Calculated properties

| Formula | Symmetry | Theory | Result |
|---|---|---|---|
| Mg5IrPd4 | P4/mmm | PET-OMAD-S (machine-learned potential) | volume of the conventional unit cell (10 atoms) 153.1 Å³ |
| SrSn2Sb2 | P-3m1 | SevenNet-l3i5 (machine-learned potential) | unit-cell volume (Z = 1) 170.1 Å³ |
| tungsten dioxide | P63/mmc | HSE06+D3 | conventional cell volume (Z = 2) 66.12 Å³; volume per atom 11.02 Å³ |
| indium antimonide | Pa-3 | r2SCAN+rVV10 | unit cell volume 503.4 Å³; number of atoms in the cell 16 |
| Ag23Hg(AsO4)7(SO4) | P1 | hybrid DFT (HSE06) | unit cell volume (64 atoms) 960.0 Å³; volume per atom 15.00 Å³ |
| B4Al2PSb5 | P3m1 | DFT-PBEsol | volume of the unit cell 238.2 Å³; number of atoms in the cell 12; volume per atom 19.85 Å³ |
| Cu3Au-type Pt3In | - | DFT (LDA) | unit-cell volume 62.10 Å³; number of atoms in the cell 4 |
| Ce3EuErN5 | P-1 | DFT (r2SCAN) | unit cell volume 317.4 Å³; number of atoms in the cell 20 |
| TiVCr2C2 | P4mm | DFT-PBEsol | unit cell volume (6 atoms) 61.12 Å³ |
| CsBaNbO4 | P-3m1 | DFT-PBE | unit-cell volume 293.6 Å³; number of atoms in the cell 14 |
| MnNiIr2 | P4/mmm | DFT (r2SCAN) | cell volume V (Z = 1) 51.80 Å³ |
| antifluorite beryllium carbide | - | DFT-PBE | conventional cell volume 81.12 Å³; number of atoms in the cell 12 |